First-principles data

RuIn3 (P42/mnm); r2SCAN; cell volume V (Z = 4): 361.1 Å³
Cd4 Hg2 S5 Se1 (P3m1); r2SCAN; unit cell volume (12 atoms): 313.8 Å³; volume per atom: 26.15 Å³
La1 Li1 Te2 (R-3m); r2SCAN; unit cell volume (hexagonal axes): 385.3 Å³; number of formula units Z: 3
α-MoGe2; r2SCAN; unit cell volume: 188.4 Å³; number of formula units Z: 4; volume per atom: 15.70 Å³
Ir2 S4 Zn1 (Pnma); r2SCAN; unit cell volume: 482.2 Å³; number of atoms in the cell: 28; volume per atom: 17.22 Å³
Mo2 Si4 Ta1 (Amm2); r2SCAN; cell volume V: 396.2 Å³; number of formula units Z: 4
B1 Co3 Cr3 (Fd-3m); PBE; conventional cell volume (Z = 16): 1178 Å³
Hf2 V3 Zn1 (P6_3/mmc); r2SCAN; volume of the unit cell: 198.1 Å³; number of formula units Z: 2; volume per atom: 16.51 Å³
Sr(OH)2·H2O (Pmc2_1); r²SCAN+rVV10; conventional cell volume (16 atoms): 146.7 Å³
BeZn2Se2Te (P3m1); r2SCAN; unit cell volume: 136.1 Å³; number of formula units Z: 1
B-V2O5; r²SCAN+U; unit cell volume: 285.6 Å³; number of formula units Z: 4
hexagonal ZnTiO3; PBE; unit cell volume (hexagonal axes, 30 atoms): 320.8 Å³; volume per atom: 10.69 Å³
Al1 Ba3 Li1 Sb2 Se2 (P2/m); r2SCAN; conventional cell volume: 595.6 Å³; number of formula units Z: 2
C14 Laves phase BaMg2; PBEsol; volume of the unit cell (12 atoms): 388.3 Å³
Cd2SeS (P-4m2); Stillinger-Weber (force field); unit-cell volume: 104.9 Å³; number of formula units Z: 1
Mo1 N4 Sc3 (I-43m); HSE06; cell volume V: 689.3 Å³; number of atoms in the cell: 64